Task: estimate the r2SCAN meta-GGA result for LaNdGa₂O₆ [P2₁/m].
Answer: unit cell volume (20 atoms) 234.0 Å³

Task: estimate the r2SCAN+rVV10 result for Sc6SbSe5 [C2/m].
Answer: unit cell volume (Z = 2) 503.3 Å³

Task: estimate the DFT (PBEsol) result for Mn3CoNi8 [Pmmm].
Answer: unit cell volume 128.6 Å³ and number of atoms in the cell 12

Q: What does DFT (PBE) give for SrBaTi₂O₆ [P4/mmm]?
A: The unit cell volume (10 atoms) is 126.4 Å³ and the volume per atom is 12.64 Å³.

Q: What does r2SCAN meta-GGA give for FeCoGe₄ [Cmmm]?
A: The unit cell volume is 199.0 Å³ and the number of formula units Z is 2.

Q: What does OFR2 give for CsCl-type TiCo?
A: The unit cell volume (2 atoms) is 26.60 Å³ and the volume per atom is 13.30 Å³.

Q: What does r2SCAN meta-GGA give for Ag₂BeGeS₄ [I4̄]?
A: The unit cell volume is 316.2 Å³, the number of atoms in the cell is 16 and the volume per atom is 19.76 Å³.

Task: estimate the DFT (PBE) result for SiNb₂N₃ [P3̄m1].
Answer: unit cell volume 58.89 Å³ and number of formula units Z 1

Task: estimate the r2SCAN meta-GGA result for HfTi₃Si₄ [Pmmm].
Answer: unit cell volume (8 atoms) 120.9 Å³

Q: What does r2SCAN meta-GGA give for CaTiVCoCu [P3m1]?
A: The unit cell volume (20 atoms) is 386.4 Å³.

Task: estimate the DFT-LDA result for rock salt HfN.
Answer: unit cell volume 88.97 Å³ and number of formula units Z 4

Task: estimate the DFT (PBEsol) result for SnNi₂Se₃ [P3̄m1].
Answer: unit cell volume (12 atoms) 219.8 Å³

Q: What does SevenNet-l3i5 (machine-learned potential) give for monoclinic BaBiO₃ [C2/m]?
A: The unit cell volume is 344.7 Å³ and the number of atoms in the cell is 20.

Task: estimate the DFT-LDA result for K2ScRuO6 [Fm-3m].
Answer: unit cell volume (Z = 4) 483.0 Å³

Task: estimate the r2SCAN meta-GGA result for TiW2Ga3 [Cmmm].
Answer: unit cell volume (12 atoms) 183.1 Å³

Task: estimate the SevenNet-0 (machine-learned potential) result for Cu [Fm-3m].
Answer: unit cell volume (4 atoms) 47.15 Å³

Task: estimate the r2SCAN meta-GGA result for CdCoAl₄O₈ [F4̄3m].
Answer: unit cell volume 560.0 Å³ and number of formula units Z 4

Q: What does DFT (PBEsol) give for AuCuAl₄ [I422]?
A: The unit cell volume (Z = 2) is 191.8 Å³.

Task: estimate the GFN1-xTB (tight binding) result for GeC [R3̄m].
Answer: unit cell volume (hexagonal axes, 12 atoms) 155.1 Å³

Q: What does SevenNet-l3i5 (machine-learned potential) give for HfZr3Se8 [Cmmm] (remark: doubtful: it relaxed to a cell whose proportions differ from the given one's by over 8%)?
A: The unit cell volume is 566.2 Å³ and the number of formula units Z is 2.

Task: estimate the PET-OMAD-S (machine-learned potential) result for 2H-Au.
Answer: unit cell volume 33.92 Å³, number of atoms in the cell 2 and volume per atom 16.96 Å³

Task: estimate the r2SCAN+D3(BJ) result for InGa₂TeSe₂ [Cm].
Answer: unit cell volume (24 atoms) 675.9 Å³

Q: What does DFT (PBE) give for LiPd₃NbTe₄ [P4̄3m]?
A: The unit cell volume (Z = 1) is 242.9 Å³ and the volume per atom is 26.99 Å³.

Task: estimate the r2SCAN+rVV10 result for WNi₃P₅ [P4/mmm].
Answer: unit cell volume (Z = 1) 123.5 Å³ and volume per atom 13.72 Å³